* IrMnBaO6 in No. 149, temp. 300 K: r²SCAN+U median phonon mean free path for heat conduction 23 nm, median v_g (heat carriers) 2.2 km/s, median phonon scattering time for heat-carrying modes 10 ps
* Bi2CaTe4 in No. 166, temp. 300 K: r²SCAN+rVV10 median phonon mean free path for heat conduction 28 nm, median v_g (heat carriers) 1.3 km/s, median phonon scattering time for heat-carrying modes 21 ps
* ErOF in No. 166, temp. 300 K: r2SCAN median phonon mean free path for heat conduction 21 nm, median v_g (heat carriers) 2.8 km/s, median phonon scattering time for heat-carrying modes 7.4 ps
* CdCu2SiTe2S2 in No. 42, temp. 300 K: r2SCAN median phonon mean free path for heat conduction 67 nm, median v_g (heat carriers) 1.9 km/s, median phonon scattering time for heat-carrying modes 31 ps
* Ba3GaB3O9 in No. 148, temp. 300 K: r2SCAN median phonon mean free path for heat conduction 53 nm, median v_g (heat carriers) 2.9 km/s, median phonon scattering time for heat-carrying modes 14 ps
* clinopyroxene ZnSiO3 in C2/c, at 600 K: r2SCAN median phonon mean free path for heat conduction 1.4 nm, median v_g (heat carriers) 2.9 km/s, median phonon scattering time for heat-carrying modes 0.60 ps
* SnMnCu2Se2S2 in No. 5, temp. 300 K: r2SCAN median phonon mean free path for heat conduction 150 nm, median v_g (heat carriers) 2.2 km/s, median phonon scattering time for heat-carrying modes 57 ps
* V2MgO6 in No. 15, temp. 600 K: r2SCAN median phonon mean free path for heat conduction 1.8 nm, median v_g (heat carriers) 2.9 km/s, median phonon scattering time for heat-carrying modes 0.68 ps
* Nb2MnBa3O9 in No. 164, temp. 600 K: r²SCAN+U median phonon mean free path for heat conduction 4.6 nm, median v_g (heat carriers) 2.7 km/s, median phonon scattering time for heat-carrying modes 2.0 ps
* TlAs2O6 in No. 162, temp. 300 K: r2SCAN median phonon mean free path for heat conduction 14 nm, median v_g (heat carriers) 2.4 km/s, median phonon scattering time for heat-carrying modes 3.8 ps
* AlPt2Ti2Sb in No. 122, temp. 300 K: r2SCAN median phonon mean free path for heat conduction 160 nm, median v_g (heat carriers) 2.5 km/s, median phonon scattering time for heat-carrying modes 50 ps
* melilite-type Be2Y2SiO7, temp. 300 K: r2SCAN median phonon mean free path for heat conduction 70 nm, median v_g (heat carriers) 4.3 km/s, median phonon scattering time for heat-carrying modes 14 ps
* SnCrBiO6 in No. 102, temp. 600 K: r²SCAN+U median phonon mean free path for heat conduction 43 nm, median v_g (heat carriers) 3.3 km/s, median phonon scattering time for heat-carrying modes 12 ps
* CdAl4P4Se in R3m, at 300 K: r2SCAN median phonon mean free path for heat conduction 45 nm, median v_g (heat carriers) 3.1 km/s, median phonon scattering time for heat-carrying modes 15 ps
* Sr2Ca2As2O in I4/mmm, at 300 K: r²SCAN+rVV10 median phonon mean free path for heat conduction 28 nm, median v_g (heat carriers) 2.8 km/s, median phonon scattering time for heat-carrying modes 9.8 ps
* inverse spinel Ga2MgO4 in No. 91, temp. 600 K: r2SCAN median phonon mean free path for heat conduction 98 nm, median v_g (heat carriers) 4.5 km/s, median phonon scattering time for heat-carrying modes 17 ps